| compound | case | theory | remark | transition level ε(2+/+) measured from the VBM [eV] | transition level ε(2+/+) measured down from the CBM [eV] |
|---|---|---|---|---|---|
| α-V₂O₅ | vacant oxygen site, site 4e at 0.25 0.1 0.49 | HSE06 | further charges may be stable | 1.88 | 1.38 |